We ran r2SCAN+rVV10 on Cs2SnI4 [Cmce] and found that its cell volume V is 1421 Å³ and its number of formula units Z is 4.

We ran r2SCAN+rVV10 on HgGaBS4 [I-4] and found that its cell volume V is 268.7 Å³ and its number of atoms in the cell is 14.

We ran PET-OMAD-S+D3(BJ) (machine-learned potential) on AgAu3C4N4S4 [Pm] and found that its cell volume V (16 atoms) is 278.0 Å³.

When C4H12Cl6O4Ta2 [P-1] is calculated with HSE06+D3, the cell volume V is 389.5 Å³, the number of formula units Z is 1 and the volume per atom is 13.91 Å³.

When BrF3K4 [Pmmm] is calculated with HSE06, the cell volume V is 195.1 Å³ and the number of atoms in the cell is 8.

We ran SCAN+rVV10 on Ga2LaO6Y [R32] and found that its cell volume V (hexagonal axes) is 340.3 Å³, its number of atoms in the cell is 30 and its volume per atom is 11.34 Å³.

We ran PBEsol on FH5Rb2Sn [I4mm] and found that its cell volume V (18 atoms) is 304.1 Å³.

We ran r2SCAN+rVV10 on Si3Te4 [R-3m] and found that its cell volume V (hexagonal axes, Z = 3) is 534.5 Å³.

When AgCuI2 [P3m1] is calculated with GFN1-xTB (tight binding), the cell volume V (4 atoms) is 130.7 Å³.

When As2S5SeSn3 [P1] is calculated with SOGGA, the cell volume V is 268.5 Å³ and the number of atoms in the cell is 11.

When Li3IrIn4 [I4/mmm] is calculated with r2SCAN+rVV10, the cell volume V (Z = 2) is 277.0 Å³ and the volume per atom is 17.31 Å³.

When VFeC [P3m1] is calculated with SevenNet-0 (machine-learned potential), the cell volume V (Z = 1) is 31.03 Å³.

When InPdF3 [Pm-3m] is calculated with LDA, the cell volume V (Z = 1) is 72.98 Å³.

We ran PBEsol on Cs2PdTe2 [Immm] and found that its cell volume V (Z = 2) is 371.5 Å³ and its volume per atom is 37.15 Å³.

We ran r2SCAN on U3TiGe5 [P63/mcm] and found that its cell volume V (Z = 2) is 365.4 Å³.

When LaPdSb2 [P4/nmm] is calculated with r2SCAN, the cell volume V (Z = 2) is 208.3 Å³.

We ran PET-OMAD-S (machine-learned potential) on AGS [Amm2] and found that its cell volume V is 686.0 Å³ and its number of atoms in the cell is 32.

When Cl2Cu3S2 [P2/m] is calculated with r2SCAN, the cell volume V (7 atoms) is 127.0 Å³.

When rock salt niobium(IV) carbide is calculated with PBEsol, the cell volume V is 88.04 Å³ and the number of formula units Z is 4.

We ran rVV10 on Hf2S2SeTe [P3m1] and found that its cell volume V is 153.3 Å³ and its number of formula units Z is 1.

We ran PET-OMat-S (machine-learned potential) on hexagonal gadolinium(III) oxide [P-3m1] and found that its cell volume V (5 atoms) is 72.34 Å³ and its volume per atom is 14.47 Å³.

When AgLa2Pd [Amm2] is calculated with r2SCAN, the cell volume V (Z = 2) is 217.8 Å³.

When KO2Tl [R-3m] is calculated with SCAN+rVV10, the cell volume V (hexagonal axes) is 186.3 Å³, the number of atoms in the cell is 12 and the volume per atom is 15.52 Å³.

When Be3Cl5H [C2/m] is calculated with r2SCAN+rVV10, the cell volume V (36 atoms) is 745.9 Å³.